DFT results

* Rb8Cu3Pd9S16 (rubidium copper palladium sulfide) (space group Cm): r2SCAN+rVV10 unit cell volume (72 atoms) 1716 Å³
* AlGaPAs (space group R3m): GGA-PBE unit cell volume (hexagonal axes) 266.4 Å³, number of atoms in the cell 12
* Ga5As4Sb (space group Imm2): HISS unit cell volume 470.6 Å³, number of formula units Z 2
* CsCuC2 (cesium copper carbide) (space group P42/mmc): r²SCAN unit cell volume 224.3 Å³, number of formula units Z 2
* IrSi2 (iridium silicide) (space group Fm-3m): r²SCAN unit cell volume (Z = 4) 183.2 Å³
* YTh2H6 (yttrium thorium hydride) (space group Immm): GGA-PBEsol unit cell volume 228.4 Å³, number of formula units Z 2
* InAlSb2 (indium aluminum antimonide) (space group Cm): WC unit cell volume 620.2 Å³, number of formula units Z 6
* BaCuZn2 (space group Cmcm): r²SCAN unit cell volume (16 atoms) 362.7 Å³, volume per atom 22.67 Å³